Computed values

## Rb4B9S9 (space group P-1)
r2SCAN meta-GGA results
effective mass of electrons: 2.20 m_e

## Eu2NH (space group R-3m)
r2SCAN meta-GGA results
H 1s orbital occupancy per atom: 1.2
band center ε_1s − E_F of occupied H states: -4.61 eV

## Bi₂CrSiO₈ (space group #11)
r2SCAN meta-GGA results
formation enthalpy: -1.94 eV/atom

## ordered Ba₀.₂₅Sr₀.₇₅TaIr (space group #107)
r2SCAN meta-GGA results
theoretical density: 9.978 g/cm3
⟨d_NN⟩: 2.881 angstrom
lattice parameter along the a axis: 6.410 angstrom
unit-cell edge length c: 15.33 angstrom
mean separation ⟨d⟩ between strontium and its 14 closest neighbors: 3.675 angstrom
mean separation ⟨d⟩ between barium and its 14 closest neighbors: 3.715 angstrom